DFT results

At the PBEsol+DMFT level, the Au-Ag-Co-In compound AuAgCo6In4 in P3m1 shows a largest local d moment surviving at long times in the paramagnet of 1.868 Bohr magnetons and a maximum short-time (τ = 0) d-shell moment of 1.967 Bohr magnetons.

At the DFT-r2SCAN level, Ca1 Mg1 O7 P2 in P-1 (at 300 K) shows a phonon thermal conductivity in the a direction inside one 100 nm grain of 1.9 W/(m·K), a b-axis lattice thermal conductivity of a single 100 nm grain of 2.2 W/(m·K) and an intragrain lattice thermal conductivity along c for a grain size of 100 nm of 1.8 W/(m·K).